Crystal & Symmetry & Theory & Result \\
\hline
ThPt3 & #194 & DFT (PBEsol) & volume of the conventional unit cell (Z = 2) 146.6 Å³ \\
Mg2Cd2Nb2O9 & P-3c1 & r2SCAN+rVV10 & volume of the conventional unit cell 354.0 Å³; number of atoms in the cell 30 \\
Zr2NiPdSn2 & #115 & PET-OMat-S (machine-learned potential) & volume of the conventional unit cell (Z = 1) 123.3 Å³; volume per atom 20.55 Å³ \\
TaNbAl6 & #123 & PET-OMat-S (machine-learned potential) & volume of the conventional unit cell 135.2 Å³; number of formula units Z 1; volume per atom 16.91 Å³ \\
Hf2CSe & #166 & PET-MAD-S 1.6 (machine-learned potential) & volume of the conventional unit cell (hexagonal axes, 12 atoms) 191.6 Å³ \\
PrFeGe3 & #107 & DFT (r2SCAN) & volume of the conventional unit cell (Z = 2) 188.8 Å³ \\
PbHgS2 & #160 & PET-MAD-S 1.6+D3(BJ) (machine-learned potential) & volume of the conventional unit cell (hexagonal axes, 12 atoms) 284.4 Å³ \\
PtPd2 & #71 & EAM (force field) & volume of the conventional unit cell (Z = 2) 87.80 Å³; volume per atom 14.63 Å³ \\
Hf2Zn & #139 & PET-MAD-S 1.6 (machine-learned potential) & volume of the conventional unit cell 116.5 Å³; number of atoms in the cell 6; volume per atom 19.42 Å³ \\
Ta2W & #12 & PET-OMat-S (machine-learned potential) & volume of the conventional unit cell (Z = 4) 209.9 Å³; volume per atom 17.49 Å³ \\
Eu(OH)2 & P-3m1 & r2SCAN+rVV10 & volume of the conventional unit cell 60.85 Å³; number of formula units Z 1 \\
α-stannous sulfide & #62 & DFT (PBE) & volume of the conventional unit cell 204.3 Å³; number of formula units Z 4 \\
Ti2GaB & #194 & PET-OMAD-S (machine-learned potential) & volume of the conventional unit cell 114.5 Å³; number of formula units Z 2 \\
Sc2Bi2AsCl & P3m1 & PBE+D3(BJ) & volume of the conventional unit cell 300.8 Å³; number of atoms in the cell 12 \\
Cd2Hf(CN2)N2 & P-3m1 & DFT (r2SCAN) & volume of the conventional unit cell (Z = 1) 111.4 Å³ \\
Ni2CdZnSe4 & #121 & vdW-DF2 & volume of the conventional unit cell 396.8 Å³; number of formula units Z 2 \\